Crystal, Space group, Functional, Result
rhombohedral In2N5Sc2Y, "R3m, #160", PBEsol0, conventional cell volume (hexagonal axes) 363.8 Å³; number of formula units Z 3
tetragonal LiLuO2, "I4_1/amd, #141", MACE-MPA-0 (machine-learned potential), cell volume V (Z = 4) 189.1 Å³; volume per atom 11.82 Å³